Simulation summary

Q: What does r2SCAN give for W₂CoSn [P4/nmm, tetragonal]?
A: The unit cell volume is 139.6 Å³, the number of atoms in the cell is 8 and the volume per atom is 17.45 Å³.

Task: estimate the r2SCAN result for La₂AlI₃ [P4/nmm, tetragonal].
Answer: cell volume 428.3 Å³ and number of formula units Z 2

Task: estimate the r2SCAN+rVV10 result for TiNb₂Te [P4/nmm, tetragonal].
Answer: unit cell volume 162.9 Å³ and number of formula units Z 2

Q: What does r2SCAN give for RaCd2Bi2 [P-3m1]?
A: The volume of the unit cell is 181.2 Å³ and the number of atoms in the cell is 5.

Task: estimate the PBEsol result for Fe₂Ni₃ [C2/m, monoclinic].
Answer: cell volume 107.2 Å³ and number of formula units Z 2

Task: estimate the PBEsol result for In₄NSbPAs [Cm, monoclinic].
Answer: unit cell volume (Z = 2) 399.8 Å³

Task: estimate the PBEsol result for KRbCd2Co2Cl12 [C2].
Answer: conventional cell volume 977.9 Å³ and number of formula units Z 2

Task: estimate the PBEsol result for TmAlO3 [P63/mmc].
Answer: unit cell volume 112.9 Å³, number of formula units Z 2 and volume per atom 11.29 Å³

Task: estimate the PBEsol result for Zr₁₃Hg₆N₈ [P3̄m1, trigonal].
Answer: unit-cell volume 428.8 Å³ and number of atoms in the cell 27

Q: What does PBE+D3(BJ) give for W3MoS6Te2 [Pm]?
A: The conventional cell volume is 231.3 Å³ and the number of formula units Z is 1.

Q: What does r2SCAN+U give for PbCu₆MnW₈O₃₂ [P1, triclinic]?
A: The unit cell volume is 559.2 Å³, the number of atoms in the cell is 48 and the volume per atom is 11.65 Å³.

Task: estimate the r2SCAN+rVV10 result for tin sesquisulfide [R3̄, rhombohedral].
Answer: cell volume V (hexagonal axes) 750.3 Å³ and number of formula units Z 6

Task: estimate the PBEsol+D3(BJ) result for Cd₃S₂Te [P3m1, trigonal].
Answer: cell volume (Z = 1) 161.8 Å³

Task: estimate the PET-OMat-S (machine-learned potential) result for C14 ZrCr2 [P63/mmc].
Answer: cell volume (12 atoms) 181.1 Å³

Q: What does HSE06 give for PbMgSn₂Se₄ [Cmmm, orthorhombic]?
A: The volume of the conventional unit cell is 415.5 Å³, the number of formula units Z is 2 and the volume per atom is 25.97 Å³.

Q: What does r2SCAN give for CuZn₂O₃ [P4₂/mmc, tetragonal]?
A: The cell volume is 137.9 Å³, the number of atoms in the cell is 12 and the volume per atom is 11.49 Å³.